First-principles data

r2SCAN+rVV10 predicts that C23H32O6 in No. 1 has an electron density-of-states effective mass of 7.9 m₀, a conduction band effective density of states Nc at room temperature of 5.6e+20 per cm³, an energy distance from the lowest conduction band to the next of 0.24 eV, a mh of 18 m₀, a DOS effective mass m*_DOS (holes) of 15 m₀ and a hole effective density of states (Nv) at room temperature of 1.4e+21 per cm³. r2SCAN+U gives K2CeMnO4 in No. 10 an electron density-of-states effective mass of 20 m₀, a conduction band effective density of states Nc at room temperature of 2.3e+21 per cm³, a separation between the lowest conduction band and the next one of the same spin of 0.00 eV, a mh of 6.1 m₀, a DOS effective mass m*_DOS (holes) of 9.9 m₀ and a hole effective density of states (Nv) at room temperature of 7.8e+20 per cm³. r2SCAN+rVV10 gives C7H8ClNO3S in No. 9 an electron density-of-states effective mass of 3.9 m₀, a conduction band effective density of states Nc at room temperature of 1.9e+20 per cm³, an energy distance from the lowest conduction band to the next of 0.03 eV, a mh of 7.4 m₀, a DOS effective mass m*_DOS (holes) of 11 m₀ and a hole effective density of states (Nv) at room temperature of 9.2e+20 per cm³. r2SCAN+rVV10 gives C5H7Cl2NO2 in P21/c an electron density-of-states effective mass of 3.6 m₀, a conduction band effective density of states Nc at room temperature of 1.7e+20 per cm³, an energy distance from the lowest conduction band to the next of 0.00 eV, a mh of 6.2 m₀, a DOS effective mass m*_DOS (holes) of 7.9 m₀ and a hole effective density of states (Nv) at room temperature of 5.6e+20 per cm³. r²SCAN gives Ag5VS4Cl2 in No. 38 an electron density-of-states effective mass of 0.75 m₀, a conduction band effective density of states Nc at room temperature of 1.6e+19 per cm³, an energy distance from the lowest conduction band to the next of 0.21 eV, a mh of 0.71 m₀, a DOS effective mass m*_DOS (holes) of 1.4 m₀ and a hole effective density of states (Nv) at room temperature of 4.3e+19 per cm³. r2SCAN+U predicts that K3ZnMn2F9 in No. 164 has an electron density-of-states effective mass of 0.52 m₀, a conduction band effective density of states Nc at room temperature of 9.3e+18 per cm³, a separation between the lowest conduction band and the next one of the same spin of 1.71 eV, a mh of 22 m₀, a DOS effective mass m*_DOS (holes) of 31 m₀ and a hole effective density of states (Nv) at room temperature of 4.3e+21 per cm³. r2SCAN+rVV10 gives C8H5LiO4 in P21/c an electron density-of-states effective mass of 7.1 m₀, a conduction band effective density of states Nc at room temperature of 4.7e+20 per cm³, an energy distance from the lowest conduction band to the next of 0.00 eV, a mh of 2.5 m₀, a DOS effective mass m*_DOS (holes) of 4.8 m₀ and a hole effective density of states (Nv) at room temperature of 2.6e+20 per cm³. r2SCAN+rVV10 gives Th2H2TeSe2 in No. 166 an electron density-of-states effective mass of 0.67 m₀, a conduction band effective density of states Nc at room temperature of 1.4e+19 per cm³, an energy distance from the lowest conduction band to the next of 0.06 eV, a mh of 1.2 m₀, a DOS effective mass m*_DOS (holes) of 4.5 m₀ and a hole effective density of states (Nv) at room temperature of 2.4e+20 per cm³.